Computed values

According to r²SCAN, Cu7Ag (C2/m) has a CIE L* of 86 and a CIELAB red-green coordinate a* of 1.
At the r2SCAN+rVV10 level, BaAuBi (I4$_{1}$md, #109) shows a CIE L* of 73, a CIELAB red-green coordinate a* of 9, a CIELAB b* of 4 and a C* of 10.
According to r²SCAN, ZrTa2Mo (Immm) has a CIE L* of 77, a CIELAB red-green coordinate a* of 4, a CIELAB b* of 2 and a C* of 4.
According to r2SCAN+rVV10, La5BiSb4 (R-3m) has a CIE L* of 67, a CIELAB red-green coordinate a* of -1, a CIELAB b* of -1 and a C* of 1.
According to r²SCAN, YMnAl$_{5}$ (P4/mmm, #123) has a CIE L* of 79, a CIELAB red-green coordinate a* of 2, a CIELAB b* of -1 and a C* of 2.
According to r²SCAN, Ni$_{6}$ZnIn (P4/mmm, #123) has a CIE L* of 85, a CIELAB red-green coordinate a* of 0.00, a CIELAB b* of 7 and a C* of 7.
At the r²SCAN level, ordered RhGa$_{0.5}$Al$_{0.5}$ (Pmma, #51) shows a CIE L* of 71, a CIELAB red-green coordinate a* of 1, a CIELAB b* of -2 and a C* of 2.
According to r²SCAN, YRuGa2 (P21/m) has a CIE L* of 77, a CIELAB red-green coordinate a* of 1, a CIELAB b* of 4 and a C* of 4.
According to r²SCAN, Ca$_{2}$Ga (P-62m, #189) has a CIE L* of 85, a CIELAB red-green coordinate a* of -1, a CIELAB b* of 18 and a C* of 18.
At the r²SCAN level, Mg$_{2}$AgAl (Cmcm, #63) shows a CIE L* of 91, a CIELAB red-green coordinate a* of 0.00, a CIELAB b* of -1 and a C* of 1.
At the r²SCAN level, Y$_{2}$Ru$_{3}$Al (P6$_{3}$/mmc, #194) shows a CIE L* of 81, a CIELAB red-green coordinate a* of -1, a CIELAB b* of 0.00 and a C* of 1.
According to r²SCAN, Sc8As3PTe4 (R-3m) has a CIE L* of 64, a CIELAB red-green coordinate a* of 1, a CIELAB b* of 0.00 and a C* of 1.
At the r²SCAN level, SrAg (Pnma, #62) shows a CIE L* of 82, a CIELAB red-green coordinate a* of 4, a CIELAB b* of 0.00 and a C* of 4.
According to r²SCAN, La2Rh3Si (R-3m) has a CIE L* of 77, a CIELAB red-green coordinate a* of 0.00, a CIELAB b* of 3 and a C* of 3.
According to r²SCAN, CaSc2Ga9 (P4/mmm) has a CIE L* of 89, a CIELAB red-green coordinate a* of -1, a CIELAB b* of 1 and a C* of 2.
At the r2SCAN+U level, Cs2Cu2IrO6 (R-3m) shows a CIE L* of 64, a CIELAB red-green coordinate a* of -12, a CIELAB b* of 17 and a C* of 21.
According to r²SCAN, Ti$_{4}$AuC$_{2}$S (P-6m2, #187) has a CIE L* of 74, a CIELAB red-green coordinate a* of 5, a CIELAB b* of 2 and a C* of 6.
According to r²SCAN, MgHfZr$_{2}$ (P4/mmm, #123) has a CIE L* of 81, a CIELAB red-green coordinate a* of 2, a CIELAB b* of 1 and a C* of 2.
At the r²SCAN level, Ca$_{2}$Pd$_{6}$P$_{3}$ (P-62m, #189) shows a CIE L* of 77, a CIELAB red-green coordinate a* of 0.00, a CIELAB b* of -1 and a C* of 1.
At the r2SCAN+rVV10 level, SrCoP (P4/nmm, #129) shows a CIE L* of 70, a CIELAB red-green coordinate a* of 3, a CIELAB b* of 2 and a C* of 4.
According to r²SCAN, Y2ZnGa (P4/mmm) has a CIE L* of 80, a CIELAB red-green coordinate a* of 0.00, a CIELAB b* of -1 and a C* of 1.
According to r²SCAN, MnGa (I4/mmm) has a CIE L* of 79, a CIELAB red-green coordinate a* of 1, a CIELAB b* of 4 and a C* of 4.
According to r²SCAN, Pd$_{5}$AgSb (P4/mmm, #123) has a CIE L* of 80, a CIELAB red-green coordinate a* of 2, a CIELAB b* of 1 and a C* of 2.
According to r2SCAN+rVV10, germanium phosphide (R3m, #160) has a CIE L* of 67, a CIELAB red-green coordinate a* of 0.00, a CIELAB b* of -5 and a C* of 5.